Simulation summary

Ru$_{4}$TaNb$_{3}$C$_{6}$ [P1] / PET-OMat-S (machine-learned potential) / volume of the conventional unit cell 169.7 Å³ / number of atoms in the cell 14
Cu$_{3}$PSSe$_{3}$ [Cm] / PET-OMAD-S (machine-learned potential) / volume of the conventional unit cell 305.5 Å³ / number of formula units Z 2
SrGaBi2 [P4/mmm] / TM / volume of the conventional unit cell (4 atoms) 114.1 Å³
Pb$_{4}$SnS$_{3}$Se$_{2}$ [Imm2] / HSE06 / volume of the conventional unit cell (20 atoms) 546.6 Å³